r²SCAN gives potassium tantalum vanadium oxide (K2TaVO6) [P4mm] a mean atomic volume of 12.3 Å³ per atom.
the study of a defect (r²SCAN, against HSE06's band edges, with one trapped carrier's self-interaction removed) gives the point defect Sb(Te) in ordered BeTe0.75Se0.25 [I-42m] a mid-gap defect formation energy in the most favourable chemical-potential limit of 0.56 eV.
r²SCAN gives KLi2As [Pmmn] an average phonon frequency of the K atoms of 95 cm^-1, an average phonon frequency of the Li atoms of 332 cm^-1 and an average phonon frequency of the As atoms of 118 cm^-1.
r²SCAN predicts that CsCdCO3H [P-6m2] has a mean atomic volume of 15.9 Å³ per atom.